First-principles data

At the r²SCAN level, Pd2PtAl3 (P4/mmm) shows a unit cell volume (Z = 1) of 85.66 Å³. According to PBEsol, CoFe3Ti12 (C2/m) has a unit cell volume of 457.5 Å³ and a number of atoms in the cell of 32. At the BEEF-vdW level, fluorite CdF2 shows a unit cell volume of 169.6 Å³ and a number of atoms in the cell of 12. According to PBE, Si2CGe (P3m1) has a unit cell volume (Z = 2) of 124.2 Å³ and a volume per atom of 15.52 Å³. According to PET-OMAD-S (machine-learned potential), MoAs2 (C2/m) has a unit cell volume of 198.5 Å³ and a number of formula units Z of 4. At the PBEsol level, W2TaTi (P4/mmm) shows a unit cell volume (4 atoms) of 64.28 Å³. At the PBE+D3(BJ) level, antifluorite Rb2S shows a unit cell volume of 458.5 Å³ and a number of atoms in the cell of 12. At the HSE06 level, Fe2O5As (C2/c) shows a unit cell volume of 385.0 Å³ and a number of formula units Z of 4. At the SevenNet-0 (machine-learned potential) level, FeCoPt2B4 (Pm) (remark: doubtful: it relaxed to a cell whose proportions differ from the given one's by over 8%) shows a unit cell volume (Z = 1) of 77.26 Å³ and a volume per atom of 9.657 Å³. At the r²SCAN level, IrAlBaO6 (P312) shows a unit cell volume (Z = 1) of 128.5 Å³ and a volume per atom of 14.28 Å³. According to r2SCAN+rVV10, Ag3As2 (C2/m) has a unit cell volume of 400.0 Å³ and a number of formula units Z of 4. At the r2SCAN+rVV10 level, GaAlSe3 (Cmc21) shows a unit cell volume (Z = 4) of 457.6 Å³. According to r2SCAN+rVV10, InTmCaCl6 (P-31c) has a unit cell volume (Z = 2) of 547.0 Å³. According to PBEsol, BiTiScLaO6 (Pm) has a unit cell volume of 140.2 Å³ and a number of formula units Z of 1. At the HSE06 level, AgCo4Ir (P3m1) shows a unit cell volume (6 atoms) of 81.38 Å³. At the r²SCAN level, Mg6Se5S (C2/m) shows a unit cell volume (24 atoms) of 477.6 Å³ and a volume per atom of 19.90 Å³. According to HSE06, Pb3SeTe2 (Pmmn) has a unit cell volume of 393.4 Å³ and a number of formula units Z of 2. According to PBEsol, AlGa5N6 (P31m) has a unit cell volume of 134.7 Å³ and a number of formula units Z of 1. At the r²SCAN level, Ba5SiI4 (I4/m) shows a unit cell volume (Z = 2) of 860.4 Å³. According to r²SCAN, Na2Ti2NbTe5 (Pmm2) has a unit cell volume of 512.2 Å³ and a number of atoms in the cell of 20. At the SevenNet-l3i5 (machine-learned potential) level, Co3W (R-3m) shows a unit cell volume (hexagonal axes, Z = 9) of 417.6 Å³ and a volume per atom of 11.60 Å³. At the PET-MAD-S 1.6 (machine-learned potential) level, ordered Hf0.5Zr0.5N (R3m) shows a unit cell volume (hexagonal axes) of 180.2 Å³, a number of atoms in the cell of 12 and a volume per atom of 15.02 Å³. At the PBEsol level, CaIr2Si2 (I4/mmm) shows a unit cell volume of 164.4 Å³ and a number of formula units Z of 2. At the r2SCAN+D4 level, gamma-Ni31Si12 shows a unit cell volume of 453.7 Å³ and a number of formula units Z of 1.